Crystal & Symmetry & Case & Theory & Remark & Result & lab value \\
\hline
ZnTa4S8 & F-43m & - & r2SCAN+SOC & - & spin-orbit-induced spin splitting in the valence band 3 meV; SOC-induced conduction-band spin splitting 4 meV; SOC-induced spin-splitting parameter α (conduction band) 0.15 eV Å & - \\
monoclinic Sr$_2$Au$_2$In$_3$ & C2/m & - & DFT-r2SCAN & - & resistivity–mean free path product along the worst axis 29.7 ×10⁻¹⁶ Ω m² & - \\
orthorhombic ordered In$_{0.5}$Al$_{0.5}$PS$_4$ & P222 & - & r2SCAN+rVV10 and r2SCAN & - & main Raman peak position 150 cm-1; percentage of the total Raman spectral area in the strongest line 21; Raman efficiency of the strongest peak 410 ×10⁻⁹ per cm per sr; Raman scattering efficiency integrated over the whole spectrum 1900 ×10⁻⁹ per cm per sr; average electronic permittivity ε$_{el}$ 3.89 & - \\
tetragonal HfIr & P4/mmm & - & DFT-PBEsol & - & computed band gap 0.0 eV & - \\
hexagonal Zr$_3$GaC$_2$ & P6$_3$/mmc & - & DFT-r2SCAN & - & DOS at E$_F$ 0.24 per eV per atom & - \\
tetragonal titania (TiO$_2$) & I4$_1$/amd & - & DFT-HSE06 & - & computed band gap 5.0 eV & TiO2 (phase not stated): band gap 3.2 eV (bulk) \\
B1 indium(III) arsenide(110) surface & - & outermost layer a half-occupied layer of InAs, subsurface InAs & DFT-r2SCAN & - & As surface-atom displacement along the outward normal, referenced to the slab center -0.05 angstrom; In surface-atom displacement along the outward normal, referenced to the slab center -0.27 angstrom & - \\
orthorhombic Mg$_2$CdS$_3$ & Fdd2 & samarium at the cadmium position ($\mathrm{Sm_{Cd}}$), at the allowed chemical potentials that minimize its formation energy & r2SCAN with HSE06 band edges & further charges may be stable & charge-state +1 formation energy (E$_F$ at the VB maximum) -1.14 eV; charge-state -1 formation energy (E$_F$ at the VB maximum) 6.04 eV & - \\
tetragonal Mg$_2$InSn$_3$ & P4/mmm & - & DFT-r2SCAN & - & Fermi-level DOS projected onto In 5s orbitals (per eV per In atom) 0.13; Fermi-level DOS projected onto In 5p orbitals (per eV per In atom) 0.24; Fermi-level DOS projected onto Sn 5s orbitals (per eV per Sn atom) 0.072; Fermi-level DOS projected onto Sn 5p orbitals (per eV per Sn atom) 0.50 & - \\
monoclinic Sr$_2$VN$_3$ & C2/c & n-type conduction & r2SCAN+SOC & - & maximum PF/τ at 300 K 6.7 ×10¹⁰ W/(m K² s); maximum PF/τ at 600 K 16 ×10¹⁰ W/(m K² s); maximum PF/τ at 900 K 23 ×10¹⁰ W/(m K² s) & - \\
tetragonal Y$_3$RhZn$_2$ & P4/mmm & - & DFT-HSE06 & without LO-TO splitting & highest-frequency Γ mode without LO–TO splitting 178 cm-1 & - \\
HP2-silicon(IV) sulfide & P2$_1$/c & p-type transport & r2SCAN+SOC & - & maximum PF/τ at 600 K 9.1 ×10¹⁰ W/(m K² s); maximum PF/τ at 900 K 11 ×10¹⁰ W/(m K² s) & - \\
orthorhombic Y$_3$Mg$_{11}$ & Immm & - & DFT-r2SCAN & - & mean atoms-in-molecules (AIM) basin volume for Y 22.9 Å^3; mean atoms-in-molecules (AIM) basin volume for Mg 25.4 Å^3 & - \\
monoclinic CsCuMnSe$_3$ & P2$_1$/m & - & r2SCAN+rVV10 & - & main component V$_{zz}$ of the EFG tensor at Cs -9.22 ×10²¹ V/m²; electric field gradient asymmetry η at the cesium nucleus 0.85; magnitude of C$_Q$(Cs) 0.764 MHz; Cs NQR frequency ν$_{NQR}$ (highest line) 0.151 MHz; main component V$_{zz}$ of the EFG tensor at Cu 2.00 ×10²¹ V/m²; electric field gradient asymmetry η at the copper nucleus 0.84 & - \\
orthorhombic SrNi$_2$AsN & Cmcm & - & DFT-r2SCAN & - & main component V$_{zz}$ of the EFG tensor at N -1.04 ×10²¹ V/m²; electric field gradient asymmetry η at the nitrogen nucleus 0.81; magnitude of C$_Q$(N) 0.514 MHz; N NQR frequency ν$_{NQR}$ (highest line) 0.490 MHz & - \\
NZP-type rubidium zirconium phosphate & - & - & DFT-r2SCAN & - & n(Rb 4p) per atom summed over filled states 6.0; normalized first moment of the occupied Rb 4p projected density of states about the VBM -8.30 eV; n(Zr 4d) per atom summed over filled states 1.7; normalized first moment of the occupied Zr 4d projected density of states about the VBM -3.89 eV; n(P 3p) per atom summed over filled states 1.0; normalized first moment of the occupied P 3p projected density of states about the VBM -4.98 eV & - \\